Computed values

orthorhombic BaF6Te [Fdd2, No. 43]
functional: DFT (r2SCAN)
isochoric heat capacity (50 K): 55.2 J/(mol K)
isochoric heat capacity (100 K): 101.6 J/(mol K)
isochoric heat capacity (200 K): 152.0 J/(mol K)
isochoric heat capacity (298 K): 172.8 J/(mol K)
isochoric heat capacity (600 K): 192.0 J/(mol K)
isochoric heat capacity (1000 K): 196.8 J/(mol K)

orthorhombic N5NbSr5 [Pbcm, No. 57]
functional: DFT (r2SCAN)
isochoric heat capacity (50 K): 58 J/(mol K)
isochoric heat capacity (100 K): 131 J/(mol K)
isochoric heat capacity (200 K): 202 J/(mol K)
isochoric heat capacity (298 K): 233 J/(mol K)
isochoric heat capacity (600 K): 262 J/(mol K)
isochoric heat capacity (1000 K): 270 J/(mol K)

monoclinic F4MnRb [P21/c, No. 14]
functional: r²SCAN+U
isochoric heat capacity (50 K): 37.2 J/(mol K)
isochoric heat capacity (100 K): 75.0 J/(mol K)
isochoric heat capacity (200 K): 112.8 J/(mol K)
isochoric heat capacity (298 K): 129.0 J/(mol K)
isochoric heat capacity (600 K): 143.4 J/(mol K)
isochoric heat capacity (1000 K): 147.6 J/(mol K)

Mg2FeTaO6 [R3]
functional: r²SCAN+U
isochoric heat capacity (50 K): 16 J/(mol K)
isochoric heat capacity (100 K): 60 J/(mol K)
isochoric heat capacity (200 K): 143 J/(mol K)
isochoric heat capacity (298 K): 186 J/(mol K)
isochoric heat capacity (600 K): 230 J/(mol K)
isochoric heat capacity (1000 K): 242 J/(mol K)

Cd2TeSe [I-42d]
functional: r²SCAN+rVV10
isochoric heat capacity (50 K): 48.8 J/(mol K)
isochoric heat capacity (100 K): 78.4 J/(mol K)
isochoric heat capacity (200 K): 93.2 J/(mol K)
isochoric heat capacity (298 K): 96.8 J/(mol K)
isochoric heat capacity (600 K): 99.2 J/(mol K)
isochoric heat capacity (1000 K): 99.6 J/(mol K)

cubic Ba2IrNbO6 [Fm-3m, No. 225]
functional: DFT (r2SCAN)
isochoric heat capacity (50 K): 37 J/(mol K)
isochoric heat capacity (100 K): 94 J/(mol K)
isochoric heat capacity (200 K): 165 J/(mol K)
isochoric heat capacity (298 K): 200 J/(mol K)
isochoric heat capacity (600 K): 234 J/(mol K)
isochoric heat capacity (1000 K): 244 J/(mol K)

M'-ytterbium tantalate (YbTaO4)
functional: DFT (r2SCAN)
isochoric heat capacity (50 K): 19.8 J/(mol K)
isochoric heat capacity (100 K): 49.8 J/(mol K)
isochoric heat capacity (200 K): 91.2 J/(mol K)
isochoric heat capacity (298 K): 114.0 J/(mol K)
isochoric heat capacity (600 K): 138.0 J/(mol K)
isochoric heat capacity (1000 K): 145.2 J/(mol K)

orthorhombic lithium tartrate (C4H4Li2O6) [C2221, No. 20]
functional: r²SCAN+rVV10
isochoric heat capacity (50 K): 29 J/(mol K)
isochoric heat capacity (100 K): 69 J/(mol K)
isochoric heat capacity (200 K): 133 J/(mol K)
isochoric heat capacity (298 K): 184 J/(mol K)
isochoric heat capacity (600 K): 280 J/(mol K)
isochoric heat capacity (1000 K): 334 J/(mol K)

orthorhombic europium(II) carbonate (EuCO3) [Pnma, No. 62]
functional: DFT (r2SCAN)
isochoric heat capacity (50 K): 21.5 J/(mol K)
isochoric heat capacity (100 K): 48.0 J/(mol K)
isochoric heat capacity (200 K): 70.0 J/(mol K)
isochoric heat capacity (298 K): 82.0 J/(mol K)
isochoric heat capacity (600 K): 104.5 J/(mol K)
isochoric heat capacity (1000 K): 115.5 J/(mol K)

cubic Ca3I3P [I4132, No. 214]
functional: r²SCAN+rVV10
isochoric heat capacity (50 K): 72.8 J/(mol K)
isochoric heat capacity (100 K): 125.3 J/(mol K)
isochoric heat capacity (200 K): 158.2 J/(mol K)
isochoric heat capacity (298 K): 166.6 J/(mol K)
isochoric heat capacity (600 K): 172.9 J/(mol K)
isochoric heat capacity (1000 K): 173.6 J/(mol K)

cubic N8ScZr6 [Fm-3m, No. 225]
functional: DFT (r2SCAN)
isochoric heat capacity (50 K): 30 J/(mol K)
isochoric heat capacity (100 K): 100 J/(mol K)
isochoric heat capacity (200 K): 224 J/(mol K)
isochoric heat capacity (298 K): 288 J/(mol K)
isochoric heat capacity (600 K): 350 J/(mol K)
isochoric heat capacity (1000 K): 364 J/(mol K)

tetragonal CoCr4MgO8 [I-4m2, No. 119]
functional: r²SCAN+U
isochoric heat capacity (50 K): 15 J/(mol K)
isochoric heat capacity (100 K): 67 J/(mol K)
isochoric heat capacity (200 K): 181 J/(mol K)
isochoric heat capacity (298 K): 249 J/(mol K)
isochoric heat capacity (600 K): 319 J/(mol K)
isochoric heat capacity (1000 K): 337 J/(mol K)

monoclinic palladium diselenide (PdSe2) [C2/c, No. 15]
functional: DFT (r2SCAN)
isochoric heat capacity (50 K): 24.0 J/(mol K)
isochoric heat capacity (100 K): 50.4 J/(mol K)
isochoric heat capacity (200 K): 66.9 J/(mol K)
isochoric heat capacity (298 K): 71.1 J/(mol K)
isochoric heat capacity (600 K): 73.8 J/(mol K)
isochoric heat capacity (1000 K): 74.4 J/(mol K)

wurtzite-derived Mg2N3P
functional: DFT (r2SCAN)
isochoric heat capacity (50 K): 4.8 J/(mol K)
isochoric heat capacity (100 K): 24.6 J/(mol K)
isochoric heat capacity (200 K): 66.6 J/(mol K)
isochoric heat capacity (298 K): 94.2 J/(mol K)
isochoric heat capacity (600 K): 129.6 J/(mol K)
isochoric heat capacity (1000 K): 141.6 J/(mol K)

rhombohedral Bi2CaMnO6 [R3, No. 146]
functional: r²SCAN+U
isochoric heat capacity (50 K): 43 J/(mol K)
isochoric heat capacity (100 K): 93 J/(mol K)
isochoric heat capacity (200 K): 166 J/(mol K)
isochoric heat capacity (298 K): 202 J/(mol K)
isochoric heat capacity (600 K): 236 J/(mol K)
isochoric heat capacity (1000 K): 244 J/(mol K)

trigonal Al2Si2Sr [P-3m1, No. 164]
functional: DFT (r2SCAN)
isochoric heat capacity (50 K): 21.5 J/(mol K)
isochoric heat capacity (100 K): 58.0 J/(mol K)
isochoric heat capacity (200 K): 97.0 J/(mol K)
isochoric heat capacity (298 K): 110.5 J/(mol K)
isochoric heat capacity (600 K): 121.0 J/(mol K)
isochoric heat capacity (1000 K): 123.5 J/(mol K)

hexagonal MnNbSi [P-62m, No. 189]
functional: DFT (r2SCAN)
isochoric heat capacity (50 K): 8.4 J/(mol K)
isochoric heat capacity (100 K): 31.5 J/(mol K)
isochoric heat capacity (200 K): 56.4 J/(mol K)
isochoric heat capacity (298 K): 65.4 J/(mol K)
isochoric heat capacity (600 K): 72.3 J/(mol K)
isochoric heat capacity (1000 K): 73.8 J/(mol K)

tetragonal F2Fe2OSe2Sr2 [I4/mmm, No. 139]
functional: DFT (r2SCAN)
isochoric heat capacity (50 K): 59.4 J/(mol K)
isochoric heat capacity (100 K): 132.3 J/(mol K)
isochoric heat capacity (200 K): 189.9 J/(mol K)
isochoric heat capacity (298 K): 207.0 J/(mol K)
isochoric heat capacity (600 K): 219.6 J/(mol K)
isochoric heat capacity (1000 K): 223.2 J/(mol K)

rhombohedral Cr4S3Se3 [R3, No. 146]
functional: DFT (r2SCAN)
isochoric heat capacity (50 K): 42 J/(mol K)
isochoric heat capacity (100 K): 123 J/(mol K)
isochoric heat capacity (200 K): 201 J/(mol K)
isochoric heat capacity (298 K): 226 J/(mol K)
isochoric heat capacity (600 K): 243 J/(mol K)
isochoric heat capacity (1000 K): 247 J/(mol K)

Tl3BS3 [P21/m]
functional: DFT (r2SCAN)
isochoric heat capacity (50 K): 92.4 J/(mol K)
isochoric heat capacity (100 K): 120.4 J/(mol K)
isochoric heat capacity (200 K): 142.8 J/(mol K)
isochoric heat capacity (298 K): 154.7 J/(mol K)
isochoric heat capacity (600 K): 168.0 J/(mol K)
isochoric heat capacity (1000 K): 172.2 J/(mol K)

K2AlF5·H2O [Cmcm]
functional: DFT (r2SCAN)
isochoric heat capacity (50 K): 51 J/(mol K)
isochoric heat capacity (100 K): 106 J/(mol K)
isochoric heat capacity (200 K): 169 J/(mol K)
isochoric heat capacity (298 K): 202 J/(mol K)
isochoric heat capacity (600 K): 238 J/(mol K)
isochoric heat capacity (1000 K): 252 J/(mol K)

tetragonal EuGe2Zn2 [P4/nmm, No. 129]
functional: DFT (r2SCAN)
isochoric heat capacity (50 K): 51.5 J/(mol K)
isochoric heat capacity (100 K): 92.5 J/(mol K)
isochoric heat capacity (200 K): 115.0 J/(mol K)
isochoric heat capacity (298 K): 120.0 J/(mol K)
isochoric heat capacity (600 K): 123.5 J/(mol K)
isochoric heat capacity (1000 K): 124.5 J/(mol K)

orthorhombic Ca2MnN4W [Pmn21, No. 31]
functional: DFT (r2SCAN)
isochoric heat capacity (50 K): 26.4 J/(mol K)
isochoric heat capacity (100 K): 68.8 J/(mol K)
isochoric heat capacity (200 K): 124.0 J/(mol K)
isochoric heat capacity (298 K): 152.8 J/(mol K)
isochoric heat capacity (600 K): 184.8 J/(mol K)
isochoric heat capacity (1000 K): 193.6 J/(mol K)

Tb3ReO7 [Amm2]
functional: DFT (r2SCAN)
isochoric heat capacity (50 K): 44 J/(mol K)
isochoric heat capacity (100 K): 101 J/(mol K)
isochoric heat capacity (200 K): 178 J/(mol K)
isochoric heat capacity (298 K): 218 J/(mol K)
isochoric heat capacity (600 K): 257 J/(mol K)
isochoric heat capacity (1000 K): 267 J/(mol K)